{"formula": "Au/Ga2AsSb(110) Schottky contact", "xc": "r2SCAN with HSE06 band edges", "remark": "this method failed a lab check: a barrier's change between two contacts on one III–V crystal; this method failed a lab check: a barrier's change between two nitrides or other such compounds on Si or Ge", "Schottky barrier to the conduction band [eV]": 0.262, "Schottky barrier to the valence band [eV]": 0.149}
{"formula": "bixbyite In2O3", "sg": "No. 206", "case": "C_O-Mg_In", "xc": "r²SCAN", "remark": "C_O–Mg_In(+3) has rearranged away from the named sites; at or just beyond a band edge in HSE06", "(3+/0) defect level above the top of the valence band [eV]": 2.05}
{"formula": "Ti5NaO4", "sg": "No. 194", "xc": "r2SCAN+rVV10", "average volume per atom [Å³/atom]": 11.3}
{"formula": "In8Hg", "sg": "No. 139", "xc": "r²SCAN", "shortest Hg–In bond length [Å]": 3.23, "In–In nearest-neighbor distance [Å]": 3.23}